Calculated properties

In2PAs (space group P-4m2) by LDA → unit-cell volume 206.8 Å³, number of formula units Z 2
Cl1 In1 S4 Sb2 (space group C2/m) by PBEsol → volume of the unit cell (32 atoms) 760.6 Å³
Al3 As3 In1 P1 (space group R3m) by MACE-MPA-0 (machine-learned potential) → unit-cell volume (hexagonal axes, 48 atoms) 1154 Å³
H6 K1 Rb1 Si2 (space group R-3m) by r2SCAN → cell volume V (hexagonal axes, 30 atoms) 585.0 Å³